Simulation summary

formula & symmetry & system & theory & remark & result & measured \\
\hline
Sn₂AlGaNi₄ & #47 & - & MACE-MPA-0 (machine-learned potential) & - & bulk modulus 126 GPa & - \\
Mg₄SrGe₃ & #123 & - & DFT-r2SCAN & - & cell volume per atom 22.6 Å3/atom & - \\
Bi₂S₃O₁₂ & #148 & (0001) facet, Bi termination above 3 O, from the bulk band edges & DFT-r2SCAN & - & E_vac − E_CBM 2.60 eV & - \\
Y2In2Al & C2/m & - & DFT-r2SCAN & - & elastic modulus c44 60.8 GPa; elastic modulus c55 33.8 GPa; elastic modulus c66 41.0 GPa; elastic modulus c15 1.6 GPa; elastic modulus c25 1.7 GPa; elastic modulus c35 2.0 GPa & - \\
Cd₂Cu₂Ba₂S₅ & #12 & - & DFT-HSE06 & - & ε_inf 5.72; optical index n 2.39; refractive index anisotropy (Δn) 0.133; electronic zero-frequency reflectivity R(0) 0.168; clamped-ion polarisability 37.2 Å³ per formula unit & - \\
Na₃SbTe₃ & #161 & - & r2SCAN+rVV10 & - & total magnetic moment per atom 0.00 μ_B/atom & - \\
Al₂In₃Zr₃ & #189 & - & SevenNet-l3i5 (machine-learned potential) & doubtful: it relaxed to a cell whose proportions differ from the given one's by over 8% & lowest q = 0 optical phonon frequency ν_opt (minus sign if imaginary) 87.73 cm-1 & - \\
hexagonal perovskite Ta₄Ba₅O₁₅ & - & biaxially strained by +1% in the (0001) plane & DFT-HSE06 & - & calculated electronic band gap 4.46 eV & Ta4Ba5O15 (P-3m1): optical gap = 4.06 eV (undoped) \\
YNaRb₂Cl₆ & #225 & - & r2SCAN+U, at the ground state's structure & - & estimated depth of the Ce³⁺ 5d level below the conduction band edge 1.26 eV & - \\
AgCu₆ & #139 & - & DFT-r2SCAN & - & dNN(Cu–Cu) 2.50 Å; dNN(Ag–Ag) 2.65 Å & - \\
AlGa₃P₃Sb & #8 & - & GFN1-xTB (tight binding) & - & lowest q = 0 optical phonon frequency ν_opt (minus sign if imaginary) 40.10 cm-1 & - \\
C2H5ClN4 & P21/c & - & r2SCAN+rVV10 shifted to the HSE06 gap & - & static refractive index n(0) 1.65; ε_inf 2.72; refractive index at 589 nm 1.67; birefringence Δn at long wavelengths 0.185; Δn at 589 nm 0.196; Abbe no. 42 & - \\
Mn₂CoSiO₄ & #8 & - & r2SCAN+U & - & density of states effective mass for electrons 0.87 m_e; NC (300 K) 2e+19 cm^-3; separation between the lowest conduction band and the next one of the same spin 1.16 eV; hole mass 3.4 m_e; hole DOS effective mass 7.8 m_e; effective density of states in the valence band at 300 K 5.5e+20 cm^-3 & - \\
Bi₄Al₂Ba₃ & #15 & - & r2SCAN+rVV10 & - & mean energy of the filled bismuth 6p states measured from the valence band edge -1.94 eV & - \\
AlTa₃P₆O₂₄ & #146 & - & DFT-r2SCAN & - & αh 7.93; average LO phonon energy 86 meV & - \\
CuC₁₀N₃H₉Cl₂ & #5 & - & r2SCAN+rVV10 & - & effective density of states in the valence band at 300 K 7.5e+20 cm^-3; separation of the two highest valence bands in the VBM spin channel 0.31 eV; energy separation between the spin-up and spin-down valence-band maxima 0.02 eV & - \\
rhombohedral TaAgO₃ & #161 & - & DFT-r2SCAN & - & elastic modulus c11 294 GPa; elastic modulus c12 115 GPa; elastic modulus c13 138 GPa; elastic modulus c33 275 GPa; elastic modulus c44 66.8 GPa; elastic modulus c14 -16.8 GPa & - \\
V₆Si₅ & #72 & - & DFT-r2SCAN & - & energy cost of the most favourable interchange of two atoms of different species 2.97 eV & - \\
Zr₂Hf₂Mg & #15 & - & DFT-r2SCAN & - & N(EF) including spin-orbit coupling 0.97 per eV per atom; cohesion energy calculated with SO coupling 4.92 eV per atom & - \\
NbS₃-I & - & temperature: 600 K & r2SCAN+rVV10 & - & grain-interior phonon thermal conductivity parallel to a at 100 nm grain size 4.7 W/(m K); b-axis κph within one 100 nm crystallite 6.6 W/(m K); c-axis lattice thermal conductivity of a single 100 nm grain 0.54 W/(m K) & - \\
GaTh & #62 & - & DFT-r2SCAN & - & hyperbolic bandwidth 0.00 eV; average interband contribution to Im(ε) in the 800–2500 nm range 35 & - \\
AuScLu₂O₆ & #2 & - & revPBE0 & - & calculated minimum direct energy gap 4.426 eV; median photon energy hν for optical transitions 10.38 eV & - \\
Mn₁₂Ta & #42 & - & DFT-r2SCAN & - & spontaneous magnetization 0.16 T; electron spin polarisation at εF 3 % & - \\
Sr2Ir4SnSb3 & P-4m2 & - & DFT-r2SCAN & - & bulk modulus 123 GPa & - \\
InNi₂Lu₂ & #65 & - & DFT-r2SCAN & - & avg. Bader vol. (Lu) 15.4 Å³; avg. Bader vol. (Ni) 17.7 Å³; avg. Bader vol. (In) 29.0 Å³ & - \\
HgCu₂GeTeSe₃ & #8 & - & r2SCAN+rVV10 & - & elastic modulus c11 105 GPa; elastic modulus c12 34.8 GPa; elastic modulus c13 53.4 GPa; elastic modulus c22 99.0 GPa; elastic modulus c23 54.5 GPa; elastic modulus c33 78.2 GPa & - \\
AgB3O5 & Pna21 & - & r2SCAN shifted to the HSE06 gap & - & RI at 589 nm (along a) 1.80; refractive index at 589 nm for light polarized along b 1.80; refractive index nc at 589 nm 1.76 & - \\
Al₈W₅Mo & #65 & - & DFT-r2SCAN & doubtful: the cell and its end members may not have kept one structure & mixing enthalpy with respect to I4/mmm W₃Al₄ and I4/mmm Mo₃Al₄ -5.005 meV per atom & - \\
Al₂YN₃ & #36 & n-type conduction & HSE06 with spin–orbit coupling & - & peak thermoelectric power factor per relaxation time at 300 K 3.7 ×10¹⁰ W/(m K² s); peak thermoelectric power factor per relaxation time at 600 K 10 ×10¹⁰ W/(m K² s); peak thermoelectric power factor per relaxation time at 900 K 19 ×10¹⁰ W/(m K² s) & - \\
Cu₃P₂O₈ & #14 & - & DFT-r2SCAN & - & E above hull 34 meV per atom; cohesive energy per atom 4.80 eV per atom; theoretical density 4.61 g/cm^3 & - \\
AlGaK₂O₄ & #82 & - & mBEEF & - & formation energy from the elements -2.48 eV per atom & - \\
Bi₃O₂S₃ & #139 & Hᵢ & DD-RSH-CAM & - & (1+/0) CTL above the VBM 0.77 eV; (1+/0) CTL below the CBM 0.00 eV & - \\